rhombohedral Sr3CaIrO6 (space group R-3c); r2SCAN meta-GGA; fully spin-polarised energy range at the top of the valence band 0.17 eV; opposite-spin conduction band edge above the CBM 2.80 eV
monoclinic CdPuF5 (space group C2/c); r2SCAN+U; fully spin-polarised energy range at the top of the valence band 3.29 eV; opposite-spin conduction band edge above the CBM 0.16 eV
monoclinic Pb3V4O3F19 (space group Cc); r2SCAN+U; fully spin-polarised energy range at the top of the valence band 1.77 eV; opposite-spin conduction band edge above the CBM 0.24 eV
monoclinic Rb3Ce2PuSe6 (space group C2/m); r2SCAN+rVV10; fully spin-polarised energy range at the top of the valence band 1.59 eV; opposite-spin conduction band edge above the CBM 0.79 eV
triclinic YBi2MnO6 (space group P1); r2SCAN+U; fully spin-polarised energy range at the top of the valence band 0.50 eV; opposite-spin conduction band edge above the CBM 0.88 eV
MgCrF5 (space group P21/c); r2SCAN+U; fully spin-polarised energy range at the top of the valence band 2.00 eV; opposite-spin conduction band edge above the CBM 1.28 eV
monoclinic C4H12CuN10O8 (space group P21/c); r2SCAN+rVV10; fully spin-polarised energy range at the top of the valence band 0.74 eV; opposite-spin conduction band edge above the CBM 0.01 eV
Ag7CoF12 (space group P-1); r2SCAN+U; fully spin-polarised energy range at the top of the valence band 0.06 eV; opposite-spin conduction band edge above the CBM 0.51 eV
monoclinic K3Ba2PuO6 (space group C2/m); r2SCAN+U; fully spin-polarised energy range at the top of the valence band 0.72 eV; opposite-spin conduction band edge above the CBM 0.40 eV
orthorhombic Na2PuBr6 (space group Pnnm); r2SCAN+U; fully spin-polarised energy range at the top of the valence band 0.06 eV; opposite-spin conduction band edge above the CBM 1.17 eV
orthorhombic LiBaEuO3 (space group Cmcm); r2SCAN meta-GGA; fully spin-polarised energy range at the top of the valence band 1.17 eV; opposite-spin conduction band edge above the CBM 2.33 eV
triclinic V(PO4)F (space group P-1); r2SCAN+U; fully spin-polarised energy range at the top of the valence band 0.90 eV; opposite-spin conduction band edge above the CBM 0.88 eV
ludwigite-type Ni2CoO2(BO3); r2SCAN+U; fully spin-polarised energy range at the top of the valence band 0.43 eV; opposite-spin conduction band edge above the CBM 0.15 eV
monoclinic GaV2O6 (space group Cm); r2SCAN+U; fully spin-polarised energy range at the top of the valence band 1.99 eV; opposite-spin conduction band edge above the CBM 0.10 eV
triclinic Cs2Np3O8(SeO3)2 (space group P-1); r2SCAN+U; fully spin-polarised energy range at the top of the valence band 0.00 eV; opposite-spin conduction band edge above the CBM 0.13 eV
triclinic Li4Cu3Cr3Te2O16 (space group P1); r2SCAN+U; fully spin-polarised energy range at the top of the valence band 0.07 eV; opposite-spin conduction band edge above the CBM 1.04 eV
tetragonal LiScVF6 (space group P42nm); r2SCAN+U; fully spin-polarised energy range at the top of the valence band 4.97 eV; opposite-spin conduction band edge above the CBM 0.04 eV
Ca2CrHfO6 (space group P21/c); r2SCAN+U; fully spin-polarised energy range at the top of the valence band 0.78 eV; opposite-spin conduction band edge above the CBM 1.43 eV
Co3Ti3Te2O16 (space group Cm); r2SCAN+U; fully spin-polarised energy range at the top of the valence band 0.05 eV; opposite-spin conduction band edge above the CBM 0.00 eV
Co2CrTi3(PO4)6 (space group R3); r2SCAN+U; fully spin-polarised energy range at the top of the valence band 2.58 eV; opposite-spin conduction band edge above the CBM 0.19 eV
monoclinic Eu2AmTaO6 (space group P21/c); r2SCAN meta-GGA; fully spin-polarised energy range at the top of the valence band 3.43 eV; opposite-spin conduction band edge above the CBM 1.20 eV
monoclinic CmBr3·6H2O (space group P2/c); r2SCAN+rVV10; fully spin-polarised energy range at the top of the valence band 0.15 eV; opposite-spin conduction band edge above the CBM 0.50 eV
orthorhombic KCo3Fe(PO4)3 (space group Pnnm); r2SCAN+U; fully spin-polarised energy range at the top of the valence band 0.83 eV; opposite-spin conduction band edge above the CBM 0.54 eV
rhombohedral Bi25FeO39 (space group R3); r2SCAN+U; fully spin-polarised energy range at the top of the valence band 0.03 eV; opposite-spin conduction band edge above the CBM 0.03 eV